1. CaLa2O3Te [C2/m]: HSE06 Eg (HSE06) 2.92 eV
2. cubic NiP2: HSE06 Eg (HSE06) 0.00 eV [measured: NiP2 (C2/c): optical gap = 0.73 eV (300 K, direct)]
3. Mg2ScRuO6 [P1]: HSE06 Eg (HSE06) 2.55 eV
4. Fe3Ga2Li5O10 [Pm]: HSE06 Eg (HSE06) 4.74 eV
5. Mn2O3 [Ibca]: HSE06 Eg (HSE06) 1.32 eV [measured: Mn2O3 (ζ, perovskite, P-1): band gap = 0.45 eV (direct)]
6. Ac4Cu3IrO12 [P-1]: HSE06 Eg (HSE06) 1.12 eV